Crystal; Symmetry; Functional; Remark; Result
Al2SnCl8 (tin(II) tetrachloroaluminate); C2/c; r2SCAN+rVV10; -; "energy above hull 10 meV/atom; cohesive energy 3.62 eV/atom; density 2.49 g/cm³; formation energy with spin-orbit coupling -1.668 eV/atom"
CeRhAl4Si2; P4/mmm; r2SCAN meta-GGA; the magnetic order is undecided; net moment 0.1 μB/atom